compound & space group & method & remark & result \\
\hline
Pt$_{8}$Sn & I4/mmm & GGA-PBEsol & - & lowest optical phonon at the zone centre (negative if imaginary) 84.76 cm⁻¹ \\
LiSr$_{8}$Cu$_{3}$(AsO$_{4}$)$_{7}$(SO$_{4}$) & Pm & r²SCAN+U & - & shear modulus 20 GPa; Young's modulus 53 GPa \\
film of TiAl(110) [P4/mmm] on AgInTe$_{2}$(001) [I-42d] & - & r²SCAN+rVV10 with HSE06 band edges & this method failed a lab check: a barrier's change between two metals on one substrate & electron barrier 0.40 eV; hole barrier 0.39 eV \\
MgCdO$_{2}$ & Cm & r²SCAN & - & static dielectric constant 7.8 \\
YCsP2Se5S2 & No. 5 & r²SCAN+rVV10 & - & energy above hull 38 meV/atom; cohesive energy 3.80 eV/atom; density 3.77 g/cm³ \\
TaRuSi & Ima2 & r²SCAN & - & interband ε2 (3 eV) 21; interband ε2 (5 eV) 11 \\
ZrC(100) [Fm-3m]/TaN(100) [Fm-3m] & - & r²SCAN+rVV10 & - & work of separation 1.80 J/m²; shortest distance across 2.01 Å; contact potential 0.977 eV \\
Ba$_{3}$ScNb$_{2}$O$_{9}$ & P-3m1 & r²SCAN & - & net magnetic moment 0.00 μB per atom \\